Calculated properties

Task: estimate the DFT-r2SCAN result for Cu2SiSeS2 (Imm2) (at T = 600 K).
Answer: phonon thermal conductivity (κph) 2.2 W/m-K, isotopically pure κph 2.2 W/m-K, κ_lat (grain size 100 nm) 1.4 W/m-K, thermal diffusivity due to phonons 1.0 mm²/s, CV 2.17 MJ/(m³ K) and heat-capacity-weighted anharmonic linewidth-to-frequency ratio in percent 7.4

Task: estimate the r2SCAN and r2SCAN+rVV10 result for NaSrP (P-62m).
Answer: n (E ⊥ c) 2.593 and n (E ∥ c) 2.582

Task: estimate the r2SCAN+rVV10 with HSE06 band edges result for a substitutional fluorine impurity at the tellurium site (FTe) in Cs2Te2 (Pbam).
Answer: ZPL (e⁻ capture at q = 0) 1.04 eV, relaxation energy for electron capture in charge state 0 0.43 eV, mean phonon energy Eph for capture of an electron by the 0 charge state 9 meV, lower limit on the Huang–Rhys factor for electron capture by a center of charge 0 50.0, classical ΔEb for nonradiative electron capture at charge 0 0.21 eV and PL band maximum ħω_max for radiative capture of a CBM electron in charge state 0 0.61 eV

Q: What does r2SCAN + SOC give for MnRhCuAu (I-4m2)?
A: The Cu orbital moment for magnetization along the a axis is 0.003 μB and the Au orbital moment for magnetization along the a axis is 0.028 μB.

Q: What does DFT-r2SCAN give for Sr2PtAg2 (Cmcm)?
A: The mean net atomic charge of Sr from Bader analysis is 1.36 e, the mean net atomic charge of Pt from Bader analysis is -1.40 e and the mean net atomic charge of Ag from Bader analysis is -0.66 e.

Task: estimate the WC result for Zn2Pb5S5Se2 (Cm) (remark: doubtful: it includes the strain energy of another functional's geometry).
Answer: E_form -0.52 eV per atom

Task: estimate the Boltzmann equation in r2SCAN+U result for KTl3Cu4O4 (C2) (temperature: 300).
Answer: r2SCAN+U BTE mode-averaged phonon linewidth normalized by frequency at 300 K 8.05 %

Q: What does GFN1-xTB (tight binding) give for Al4PAs3 (I-42m)?
A: The Voigt–Reuss–Hill shear modulus is 30.70 GPa, the VRH Young's modulus is 80.10 GPa, the elastic constant C11 is 94.58 GPa, the elastic constant C12 is 55.12 GPa, the elastic constant C13 is 55.43 GPa and the elastic constant C33 is 93.58 GPa.